First-principles data

Compound & Functional & Remark & Result \\
\hline
GaSe doped to 10^16.5 cm⁻³ with beryllium and grown at 900 °C with the anion chemical potential a fraction 1 of the way from the anion-poor to the anion-rich limit & VASP (PBEsol with hybrid band edges) & - & log₁₀(p/cm⁻³) 13.04; log10 of the compensating charge density in cm⁻³ 16.55; thermodynamic supersaturation -0.491 eV \\
4H-SiC, doped with 10^20.5 cm⁻³ Al, grown at 1750 °C with anion share 0.8 and 10^−4 bar of hydrogen, annealed at 1675 °C & our DFT code (r2SCAN) & hydrogen from H2 or its compound with the anion, whichever gives it the lower chemical potential & log₁₀(p/cm⁻³) 20.50; log₁₀ solid solubility (cm⁻³) 20.20; thermodynamic supersaturation 0.277 eV \\
MoS2 doped to 10^20.7 cm⁻³ with niobium and grown at 700 °C with the anion chemical potential a fraction 0.7 of the way from the anion-poor to the anion-rich limit & our DFT code (r2SCAN) & - & log₁₀(p/cm⁻³) 20.70; acceptor transition level relative to the VBM 0.0980 eV; log₁₀ solid solubility (cm⁻³) 20.52; thermodynamic supersaturation 0.105 eV \\
CuGaS2 alloyed with 47% CuGaSe2, co-doped with 10^20.7 cm⁻³ Zn and 10^20.7 cm⁻³ Ag and grown at 950 °C with an anion share of 1 and a Cu share of 1 & VASP (PBEsol with hybrid band edges) & - & log₁₀(p/cm⁻³) 18.23; thermodynamic supersaturation -0.198 eV \\
Ge, doped with 10^18 cm⁻³ Ga, grown at 800 °C & VASP (PBEsol with hybrid band edges) & - & log₁₀(p/cm⁻³) 18.00; acceptor transition level relative to the VBM 0.00817 eV; log₁₀ solid solubility (cm⁻³) 20.58; thermodynamic supersaturation -1.09 eV \\
As/In co-doped ZnTe (As: 10^19.87 cm⁻³, In: 10^18.7 cm⁻³, growth temperature: 1000 °C, anion share: 0.34) & HSE (33% exchange) defect energies with mass action & - & log₁₀(p/cm⁻³) 19.82; log10 of the compensating charge density in cm⁻³ 18.39; log₁₀ solid solubility (cm⁻³) 19.67; thermodynamic supersaturation 0.112 eV \\
BAs with 15% BP, doped with 10^18.65 cm⁻³ Be, grown at 900 °C with anion share 0.5 and 10^−2 bar of hydrogen, annealed at 900 °C & our DFT code (r2SCAN) & - & log₁₀(p/cm⁻³) 18.58; acceptor transition level relative to the VBM 0.0503 eV; log₁₀ solid solubility (cm⁻³) 19.40; thermodynamic supersaturation -0.341 eV \\
WS2, doped with 10^20.7 cm⁻³ Ta, grown at 925 °C with anion share 0.7 and 10^−3.5 bar of hydrogen, annealed at 425 °C & our DFT code (r2SCAN) & hydrogen from H2 or its compound with the anion, whichever gives it the lower chemical potential & log₁₀(p/cm⁻³) 20.70; acceptor transition level relative to the VBM 0.110 eV; thermodynamic supersaturation -0.00444 eV \\